- TiNiCuAl in P63mc: EAM (force field) wavenumber of the lowest-lying optical phonon at the Brillouin zone centre (negative if imaginary) 74.27 cm⁻¹